DFT results

crystal  space group  theory  volume of the unit cell [Å³]  number of formula units Z
Mg$_{6}$Ti$_{9}$N$_{16}$  Cmcm  DFT (r2SCAN)  1219  4